First-principles data

## monoclinic CaCoZn (space group Cm)
r²SCAN results
11 component of the elastic stiffness tensor in Voigt notation: 107 GPa
12 component of the elastic stiffness tensor in Voigt notation: 36.4 GPa
13 component of the elastic stiffness tensor in Voigt notation: 22.7 GPa
22 component of the elastic stiffness tensor in Voigt notation: 128 GPa
23 component of the elastic stiffness tensor in Voigt notation: 53.8 GPa
33 component of the elastic stiffness tensor in Voigt notation: 97.1 GPa

## hexagonal ZrRh<sub>2</sub> (space group P6<sub>3</sub>/mmc), lattice parameters set to NbRh<sub>2</sub> values
N12 results
D(E) averaged from about 0.2 eV below to about 0.2 eV above E<sub>F</sub>: 0.492 states/eV per atom

## monoclinic TiP<sub>4</sub> (space group C2/c)
r²SCAN results
remark: metallic, and in good metals electrons carry most of the heat
bulk-to-shear modulus ratio: 1.49
speed of longitudinal sound waves: 7.35 km s⁻¹
transverse sound velocity: 4.37 km s⁻¹
Debye-averaged speed of sound: 4.84 km s⁻¹
Debye temperature: 557 K
minimum lattice thermal conductivity: 1.3 W m⁻¹ K⁻¹

## monoclinic CaHgF<sub>5</sub> (space group C2/c)
HSE06 results
calculated minimum vertical gap between the valence and conduction bands: 1.37 eV
calculated band-gap energy (incl. SOC): 1.35 eV

## tetragonal FeRu<sub>5</sub>Si<sub>4</sub> (space group P4/mmm)
PBEsol results
remark: not the ground state
compression modulus: 267 GPa

## tetragonal BaLaCrO<sub>4</sub> (space group I4mm)
r²SCAN+U results
mean Bader charge on barium atoms: 1.52 e
mean Bader charge on lanthanum atoms: 2.10 e
mean Bader charge on chromium atoms: 1.83 e
mean Bader charge on oxygen atoms: -1.36 e

## orthorhombic HfTe<sub>5</sub>(010) with a C15 ScNi<sub>2</sub>(110) overlayer
r²SCAN+rVV10 results
work of separation: 1.66 J/m2
smallest cross-interface atomic separation: 2.39 Å
contact potential difference Φ(film) − Φ(substrate): -0.275 eV

## orthorhombic AgCuS (space group Pnma), V<sub>Ag</sub> center, in the growth limit that most favours this defect
r²SCAN with HSE06 band edges results
formation energy at the VBM for charge state 0: 0.65 eV
formation energy at the VBM for charge state -1: 0.69 eV

## monoclinic Rb<sub>2</sub>CN<sub>2</sub> (space group C2/m), B<sub>C</sub> center, 1 of 7 replaced
r²SCAN+rVV10 results
calculated maximum gap around the Fermi energy: 2.399 eV
calculated ε(lowest unoccupied) − ε(highest occupied): 0.799 eV

## orthorhombic BaZnCl<sub>4</sub> (space group Pbcn), neutral Cl<sub>i</sub> center, 24-atom supercell
HSE12 results
calculated maximum gap around the Fermi energy: 3.554 eV
calculated ε(lowest unoccupied) − ε(highest occupied): 2.584 eV
M<sub>tot</sub> per cell: 1 μB
maximum local spin moment: 0.612 μB

## orthorhombic SrYCuSeS<sub>2</sub> (space group Cmcm)
r²SCAN results
remark: has imaginary modes
softest phonon mode frequency (negative if unstable): -30 cm^-1
phonon cutoff frequency: 305 cm^-1
maximum longitudinal phonon frequency at the Gamma point: 305 cm^-1

## tetragonal ScCo<sub>2</sub>Ga (space group P4/mmm)
r²SCAN results
magnitude of C<sub>Q</sub>(Co): 22.0 MHz
highest NQR transition frequency for Co: 4.64 MHz
main component V<sub>zz</sub> of the EFG tensor at Ga: 6.52 ×10²¹ V/m²
Ga quadrupolar asymmetry parameter η<sub>Q</sub>: 0.00
magnitude of C<sub>Q</sub>(Ga): 27.0 MHz
highest NQR transition frequency for Ga: 13.5 MHz

## orthorhombic RbO(011) deposited on hexagonal PbI<sub>2</sub>(0001) [4H polytype]
r²SCAN+rVV10 with HSE06 band edges results
valence-band edge of the film above that of the substrate: 2.11 eV

## monoclinic C<sub>4</sub>H<sub>6</sub>ClN<sub>3</sub>Zn (space group P2<sub>1</sub>/c)
r²SCAN+rVV10 results
energy above the hull (EAH): 124 meV per atom
cohesive energy E<sub>c</sub>: 4.44 eV atom⁻¹
calculated density: 2.00 g/cm3

## cubic NiO (space group Fm-3m)
r²SCAN+D4 results
remark: in its own antiferromagnetic order
total magnetic moment per atom: 0.00 μ_B/atom

## trigonal TaW<sub>3</sub>MoN<sub>5</sub> (space group P3m1), neutral O<sub>i</sub> center, 40-atom supercell
PBEsol+U results
D(E) averaged from about 0.4 eV below to about 0.4 eV above E<sub>F</sub>: 0.436 states/eV per atom

## hexagonal TiS (space group P-6m2)
r²SCAN results
direction-averaged coefficient of linear thermal expansion (CLTE) at 300 K: 8.5 ppm/°C
mean CLTE, 300 K to 1000 K: 9.6 ppm/°C
α<sub>L</sub> (full QHA, 300 K): 8.8 ppm/°C
electronic contribution to the thermal expansion coefficient: 0.1 ppm/°C
Grüneisen parameter γ at 300 K: 1.54
thermal pressure slope α<sub>V</sub>·K<sub>T</sub> at 300 K: 3.7 MPa/K

## rhombohedral MnTiO<sub>3</sub>(0001) deposited on hexagonal BaAgP(0001)
r²SCAN+rVV10 with HSE06 band edges results
valence-band edge of the film above that of the substrate: -2.73 eV
conduction-band edge of the film above that of the substrate: -0.10 eV

## hexagonal Mn<sub>4</sub>AuC<sub>2</sub>As (space group P-6m2)
r²SCAN results
remark: metallic, and in good metals electrons carry most of the heat
bulk-to-shear modulus ratio: 1.98
speed of longitudinal sound waves: 5.52 km s⁻¹
transverse sound velocity: 3.03 km s⁻¹
Debye-averaged speed of sound: 3.38 km s⁻¹
Debye temperature: 442 K
minimum lattice thermal conductivity: 1.2 W m⁻¹ K⁻¹

## triclinic V<sub>4</sub>O<sub>3</sub>F<sub>9</sub> (space group P1)
r²SCAN+U results
electron effective mass along a direction 6° from [1−10]: 24 m0

## C20H26O16Zn2 (space group P-1)
r²SCAN+rVV10 results
compression modulus: 30 GPa

## cubic ScTaAl<sub>4</sub> (space group F-43m), Hf<sub>Sc</sub> center, 1 of 4 replaced
r²SCAN+rVV10+SOC results
D(E) averaged from about 0.4 eV below to about 0.4 eV above E<sub>F</sub>: 0.311 states/eV per atom

## triclinic C<sub>10</sub>H<sub>17</sub>NO<sub>3</sub>S (space group P-1)
r²SCAN+rVV10 results
energy above the hull (EAH): 110 meV per atom
cohesive energy E<sub>c</sub>: 4.49 eV atom⁻¹
calculated density: 1.44 g/cm3

## trigonal BaSr<sub>2</sub>Bi<sub>2</sub> (space group P-3m1)
r²SCAN + spin-orbit coupling results
remark: The undoped crystal's own electrons and holes change the coefficient by 10 μV/K or more up to 10¹⁸ per cm³ at 900 K, and the second set's often at heavier doping and lower temperature too. Those values hang on the gap, and on giving electrons and holes the same relaxation time. r2SCAN usually makes a gap too narrow. HSE06 gives these bands a gap of 1.01 eV
Seebeck coefficient at zero doping and 900 K with 1/τ(E) ∝ DOS(E): -197 uV/K